We ran DFT-HSE06 on LiY4Zn2Al in R-3m and found that its unit-cell volume (hexagonal axes, Z = 3) is 571.5 Å³ and its volume per atom is 23.81 Å³.
When β-ferric oxyhydroxide in I4/m is calculated with r2SCAN+U, the unit-cell volume (Z = 8) is 335.4 Å³.
We ran DFT-r2SCAN on YbAl2As2O7 in R32 and found that its unit-cell volume (hexagonal axes) is 519.8 Å³, its number of formula units Z is 3 and its volume per atom is 14.44 Å³.
When Mg4RbP3 in P4/mmm is calculated with r2SCAN+rVV10, the unit-cell volume is 191.3 Å³, the number of formula units Z is 1 and the volume per atom is 23.91 Å³.
When CuPtIr in P3m1 is calculated with DFT-PBE, the unit-cell volume (3 atoms) is 42.63 Å³ and the volume per atom is 14.21 Å³.
We ran DFT-PBEsol on Al2InBSb4 in Amm2 and found that its unit-cell volume is 438.5 Å³, its number of formula units Z is 2 and its volume per atom is 27.41 Å³.
We ran DFT-r2SCAN on LuYMnAl3 in P63mc and found that its unit-cell volume is 234.2 Å³, its number of atoms in the cell is 12 and its volume per atom is 19.52 Å³.
We ran DFT-r2SCAN on Cd2Mg2S3Se in Amm2 and found that its unit-cell volume is 396.8 Å³ and its number of formula units Z is 2.
We ran DFT-r2SCAN on Sc4Ir3Al in P4/mmm and found that its unit-cell volume (Z = 1) is 136.9 Å³.
We ran PET-OMAD-S (machine-learned potential) on Al4In3P7 in R3m and found that its unit-cell volume (hexagonal axes) is 944.0 Å³, its number of formula units Z is 3 and its volume per atom is 22.48 Å³.
We ran r2SCAN+rVV10 on UNa2Sb2S6 in C2/m and found that its unit-cell volume (Z = 2) is 543.8 Å³.
When W4La2SiGe3C2 in I4mm is calculated with DFT-PBEsol, the unit-cell volume (24 atoms) is 395.5 Å³ and the volume per atom is 16.48 Å³.
We ran DFT-HSE06 on Ni12Pd3Mn in P4/mmm and found that its unit-cell volume is 198.3 Å³, its number of atoms in the cell is 16 and its volume per atom is 12.39 Å³.
When BiAu2Cs4Sb in Amm2 is calculated with DFT-r2SCAN, the unit-cell volume is 697.6 Å³ and the number of formula units Z is 2.
When NbTaO5 in I4mm is calculated with PET-MAD-S 1.6 (machine-learned potential), the unit-cell volume is 262.6 Å³, the number of atoms in the cell is 14 and the volume per atom is 18.75 Å³.
We ran mBEEF on AlCdSbTe in R3m and found that its unit-cell volume (hexagonal axes) is 383.6 Å³ and its number of formula units Z is 3.